DFT results

1. Na₂CaOsH₆ [R-3]: DFT (r2SCAN) density ρ 4.33 g/cm³, energy relative to competing phases 128 meV atom⁻¹, cohesive energy E_c 3.01 eV atom⁻¹
2. InGaS2 [P-1]: r2SCAN, averaged at 300 K average hole effective mass 0.43 mₑ